{"formula": "YAcNi2O5", "sg": "P4/mmm", "xc": "r2SCAN linear response", "magnon bandwidth from linear-response theory [meV]": 223, "paramagnetic Curie temperature θ_p from linear-response theory [K]": -746, "magnon velocity from linear response [km/s]": 83.2}
{"formula": "TlCuMnS2", "sg": "Cccm", "xc": "r2SCAN linear response", "magnon bandwidth from linear-response theory [meV]": 128, "magnon velocity from linear response [km/s]": 56.1}